CHGNet 0.3.0+D3(BJ) (machine-learned potential) predicts that GaAl2PAs2 [P3m1] has a unit cell volume (Z = 1) of 129.8 Å³ and a volume per atom of 21.63 Å³.
SevenNet-0 (machine-learned potential) predicts that HfTiO4 [P4/nmm] has a unit cell volume of 121.6 Å³, a number of atoms in the cell of 12 and a volume per atom of 10.13 Å³.
MS2 predicts that MgZn3O4 [#115] has a unit cell volume of 95.15 Å³ and a number of atoms in the cell of 8.
PBEsol gives Ge [#206] a unit cell volume of 338.4 Å³ and a number of atoms in the cell of 16.